Calculated properties

## HfAuBa2Te5 (Cmc2_1, No. 36)
r2SCAN+rVV10 results
unit cell volume: 1210 Å³
number of formula units Z: 4
volume per atom: 33.62 Å³

## CoIrRuW (Pmmm, No. 47)
SevenNet-0 (machine-learned potential) results
unit cell volume: 54.83 Å³
number of formula units Z: 1